## cubic gallium(III) phosphide
PBEsol results
volume of the conventional unit cell: 165.0 Å³
number of formula units Z: 4
volume per atom: 20.62 Å³

## SiF4 [C2/c]
vdW-DF-cx results
volume of the conventional unit cell (Z = 4): 248.5 Å³
volume per atom: 12.43 Å³

## KNbO2 [P63/mmc]
rev-vdW-DF2 results
volume of the conventional unit cell: 101.0 Å³
number of formula units Z: 2

## Pb2Pd5Se6 [R-3m]
r²SCAN results
volume of the conventional unit cell (hexagonal axes, 39 atoms): 841.2 Å³

## Pd3Si [Pnma, no. 62]
r2SCANh results
volume of the conventional unit cell (Z = 4): 230.6 Å³

## Ti7P4 [C2/m, no. 12]
r²SCAN results
volume of the conventional unit cell: 652.5 Å³
number of atoms in the cell: 44

## nickel manganite [Fdd2, no. 43]
r2SCAN+U results
volume of the conventional unit cell (56 atoms): 602.6 Å³

## CoNi2 [Immm, no. 71]
PBEsol results
volume of the conventional unit cell (Z = 2): 62.30 Å³

## TaNb2AsSb2 [Imm2, no. 44]
PBEsol results
volume of the conventional unit cell (24 atoms): 469.8 Å³
volume per atom: 19.58 Å³

## CoAg3 [P4/nmm]
r²SCAN results
volume of the conventional unit cell (48 atoms): 752.6 Å³

## Ba2PdCuAl6 [R-3m, no. 166]
r²SCAN results
volume of the conventional unit cell (hexagonal axes, Z = 3): 682.8 Å³

## MgCd3Zn4O8 [Pm, no. 6]
PBEsol results
volume of the conventional unit cell (16 atoms): 214.3 Å³